HSE run on monoclinic HfO2, defect pair of W on the Hf site and Sc on the Hf site (remark: shallow levels aren't counted) finished: highest charge state in which the defect is stable = 2 e, lowest stable charge state = -2 e